First-principles data

* Th3P4-type hafnium(IV) nitride, H at an interstitial site, in the growth that favours it most: r²SCAN with HSE06 band edges formation energy with Fermi level in mid gap 1.85 eV
* Cu2CdGeTeSe3 in Cm, Cd vacancy, in the growth that favours it most: r²SCAN+rVV10 with HSE06 band edges formation energy with Fermi level in mid gap 0.88 eV
* Mg2C3 (magnesium sesquicarbide) in C2/m, Al-for-C substitution, site 2a at 0 0 0, in the growth that favours it most: r²SCAN with HSE06 band edges formation energy with Fermi level in mid gap 3.73 eV
* Ag6W3O8(TeO3)4 in C2/c, native O interstitial, in equilibrium with the phases into which the crystal would decompose: r²SCAN with HSE06 band edges formation energy with Fermi level in mid gap 1.21 eV
* gamma-tellurium dioxide, Al-for-Te substitution, in the growth that favours it most: r²SCAN with HSE06 band edges (remark: further charges may be stable) formation energy with Fermi level in mid gap 1.52 eV
* La2CuGaSe5 in Cmc21, Cu on Ga's site, in the growth that favours it most: r²SCAN+rVV10 with HSE06 band edges (remark: further charges may be stable) formation energy with Fermi level in mid gap 0.71 eV
* In2Se3 (diindium triselenide) in Cc, O-for-Se substitution, site 4a at 0.14 0.27 0.9, in the growth that favours it most: r²SCAN+rVV10 with HSE06 band edges formation energy with Fermi level in mid gap 0.95 eV
* Zn2SnO4 (zinc orthostannate) in Cmmm, Al-for-Sn substitution, in the growth that favours it most: r²SCAN with HSE06 band edges formation energy with Fermi level in mid gap 1.69 eV
* parascandolaite (potassium magnesium trifluoride), Sc-for-Mg substitution, in the growth that favours it most: r²SCAN with HSE06 band edges formation energy with Fermi level in mid gap -1.86 eV
* AgCuAl2O4 in P-6m2, Mg-for-Al substitution, in the growth that favours it most: r²SCAN with HSE06 band edges (remark: further charges may be stable) formation energy with Fermi level in mid gap 0.13 eV
* CdCON2H4Cl2 in P-1, F on O's site, in equilibrium with the phases into which the crystal would decompose: r²SCAN+rVV10 with HSE06 band edges formation energy with Fermi level in mid gap 1.79 eV
* CaSi2O5 in P-1, Er on Ca's site, site 2i at 0.32 0.96 0.32, in the growth that favours it most: r²SCAN with HSE06 band edges formation energy with Fermi level in mid gap -0.30 eV
* ordered GeTe0.5Se0.5 in Pm, Ge vacancy, site 1a at 0 0 0, in the growth that favours it most: r²SCAN+rVV10 with HSE06 band edges (remark: Its formation energy is below zero at every Fermi level, so either the crystal takes up this defect in bulk, or a competing phase that would limit it isn't listed) formation energy with Fermi level in mid gap -1.03 eV
* half-Heusler TiCoSb in F-43m, Ti vacancy, in the growth that favours it most: r²SCAN with HSE06 band edges formation energy with Fermi level in mid gap 1.71 eV
* TmAgSe2 in P2_12_12_1, As-for-Se substitution, site 4a at 0.23 0.58 0.73, in the growth that favours it most: r²SCAN with HSE06 band edges formation energy with Fermi level in mid gap 1.20 eV
* orthorhombic MgGeN2 in Pna21, Ge on N's site, site 4a at 0.1 0.14 0.41, in the growth that favours it most: r²SCAN with HSE06 band edges (remark: further charges may be stable) formation energy with Fermi level in mid gap 4.60 eV
* olivine-type calcium thiosilicate, Pm-for-Ca substitution, site 4c at 0.23 0.25 0.48, in the growth that favours it most: r²SCAN with HSE06 band edges (remark: further charges may be stable) formation energy with Fermi level in mid gap 0.17 eV
* LaZnSbO in P4/nmm, Al on Zn's site, in the growth that favours it most: r²SCAN with HSE06 band edges formation energy with Fermi level in mid gap 1.45 eV
* spinel zinc rhodium oxide, native Rh interstitial, in the growth that favours it most: r²SCAN with HSE06 band edges (remark: further charges may be stable) formation energy with Fermi level in mid gap 5.79 eV
* 2H-MoSe2 in P63/mmc, Fe on Mo's site, in the growth that favours it most: r²SCAN+rVV10 with HSE06 band edges (remark: The perfect crystal gains by a distortion that a defect or a carrier set off in another calculation, so it is probably unstable at 0 K, and these numbers are for the undistorted form) formation energy with Fermi level in mid gap 1.61 eV
* Sr2MgUO6 in P2_1/c, Sr vacancy, in the growth that favours it most: r²SCAN with HSE06 band edges formation energy with Fermi level in mid gap 2.14 eV
* Ag3PSe4 in Pmn2_1, Ag vacancy, site 4b at 0.2 0.28 0.38, in the growth that favours it most: r²SCAN with HSE06 band edges formation energy with Fermi level in mid gap 0.03 eV
* Ga2GeO5 in Cmcm, N on O's site, site 4c at 0 0.26 0.25, in the growth that favours it most: r²SCAN with HSE06 band edges (remark: further charges may be stable) formation energy with Fermi level in mid gap 2.50 eV
* ordered Hg0.5Cd0.5Te in P-4m2, F-for-Te substitution, in the growth that favours it most: r²SCAN+rVV10 with HSE06 band edges (remark: further charges may be stable) formation energy with Fermi level in mid gap 1.03 eV
* YWB4 in Pbam, H at an interstitial site, in the growth that favours it most: r²SCAN with HSE06 band edges formation energy with Fermi level in mid gap 1.58 eV
* CuInSeS in Cc, F-for-S substitution, in the growth that favours it most: r²SCAN with HSE06 band edges formation energy with Fermi level in mid gap 0.98 eV
* Rb2GeS3 in C2/m, Sb-for-Ge substitution, in the growth that favours it most: r²SCAN+rVV10 with HSE06 band edges formation energy with Fermi level in mid gap 1.01 eV
* antifluorite magnesium stannide, Ho-for-Mg substitution, in the growth that favours it most: r²SCAN with HSE06 band edges formation energy with Fermi level in mid gap 0.80 eV
* SbSe2 in C2/m, Se vacancy, site 4i at 0.39 0 0.93, in the growth that favours it most: r²SCAN+rVV10 with HSE06 band edges (remark: further charges may be stable) formation energy with Fermi level in mid gap 0.72 eV
* ordered Mg0.25Cd0.5Zn0.25Te in I-4, H at an interstitial site, in the growth that favours it most: r²SCAN+rVV10 with HSE06 band edges formation energy with Fermi level in mid gap 2.02 eV
* PtOF2 in Pca2_1, native F interstitial, in equilibrium with the phases into which the crystal would decompose: r²SCAN+rVV10 with HSE06 band edges formation energy with Fermi level in mid gap 3.13 eV
* RbLiHfS3 in Cmcm, Rb on Li's site, in the growth that favours it most: r²SCAN with HSE06 band edges (remark: further charges may be stable) formation energy with Fermi level in mid gap 3.54 eV